Calculations on Au5Ga in P21/m with r2SCAN meta-GGA yield an Au 5d PDOS at EF (states/eV/Au atom) of 0.078, a Ga 4s PDOS at EF (states/eV/Ga atom) of 0.12 and a Ga 4p PDOS at EF (states/eV/Ga atom) of 0.36.

Calculations on C10H14Cd2Cl4CuN4O8 in P-1, no. 2 with r2SCAN+rVV10 yield an elastic constant C24 of 9.9 GPa, an elastic constant C25 of 3.8 GPa, an elastic constant C26 of 0.4 GPa, an elastic constant C34 of 4.4 GPa, an elastic constant C35 of 8.7 GPa and an elastic constant C36 of 3.0 GPa.

Calculations on the TaN(100) [Fm-3m]/Cu2ZnSiS4(110) [Pmn21] interface with r2SCAN+rVV10 (remark: this method failed a lab check: work of separation) yield a work of interfacial separation of 0.964 J/m2.

Calculations on BiNiIn in F-43m, no. 216 with BLYP yield an electronic density of states near the Fermi level (within about 0.2 eV) of 0.502 states/eV per atom and a mean carrier speed at the Fermi energy of 6.986 10⁵ m/s.

With HSE06 hybrid DFT, we obtain for C substituting for N (next to 2 Ga and 2 In) in InGa4N5 in Imm2 (1 in 15) a cell length a of 3.218 Å, a unit-cell parameter b of 16.40 Å, a unit-cell parameter c of 4.620 Å, a mean dopant-site bond length (CN = 4) of 2.080 Å and a change in average atomic volume of 0.671 %.

With r2SCAN with HSE06 band edges, we obtain for Dy on Zn's site in ZnRhF5 in C2/c (remark: further charges may be stable) a zero-phonon line (ZPL) for hole capture at q = 0 of 2.04 eV, a relaxation energy for hole capture in charge state 0 of 0.83 eV, an average vibrational quantum for hole capture by a center of charge 0 of 48 meV, a lower-bound estimate of the Huang–Rhys parameter S for hole trapping in charge state 0 of 17.1, a classical nonradiative hole-trapping barrier (defect charge 0 before capture) of 0.45 eV and a luminescence peak if a centre of charge 0 captures a hole radiatively of 1.21 eV.

Calculations on electrons in Dy2O2(CN2) in P-3m1 with r2SCAN with spin–orbit coupling yield a S (900 K, doping 1e+18 cm⁻³) of -639 μV K⁻¹, a S (900 K, doping 1e+19 cm⁻³) of -442 μV K⁻¹, a S (900 K, doping 1e+20 cm⁻³) of -256 μV K⁻¹ and a S (900 K, doping 1e+21 cm⁻³) of -125 μV K⁻¹.

Calculations on a randomly substituted solid solution of Sc0.5Mn0.5S in Fm-3m, no. 225 with r2SCAN meta-GGA yield a mean Sc–S NN distance of 2.61 Å and a mean Mn–S NN distance of 2.58 Å.

Calculations on CdTi3N in Pm-3m, no. 221 with DFT (PBEsol) yield a D_calc of 6.34 g/cm^3, a formation energy ΔEcp relative to the most competing phases of -4 meV atom⁻¹ and a DOS at the Fermi level of 0.92 per eV per atom.

With r2SCAN meta-GGA, we obtain for IrNi3Fe2 in P21/m, no. 11 a shortest Fe–Ni bond length of 2.42 Å and a shortest Fe–Ir bond length of 2.54 Å.

Calculations on VFePd2 in P4/mmm with r2SCAN meta-GGA (remark: metallic, and in good metals electrons carry most of the heat) yield a B/G ratio of 1.93, a longitudinal sound velocity vL of 5.55 km/s, a S-wave velocity VS of 3.07 km/s, a mean sound speed of 3.42 km/s, a Debye temperature (ΘD) of 423 K and an amorphous limit of the lattice thermal conductivity of 1.1 W m⁻¹ K⁻¹.

With r2SCAN meta-GGA, we obtain for Ti4GeC2Se in P-6m2, no. 187 a shortest Ti–C bond length of 2.14 Å, a shortest Ti–Se bond length of 2.60 Å and a shortest Ti–Ge bond length of 2.75 Å.